First-principles data

With PBEsol+DMFT, we obtain for the W-Rh-Cu compound WRh2Cu (Pmmm) an electronic specific-heat coefficient γ of 5.216 mJ/(mol K²).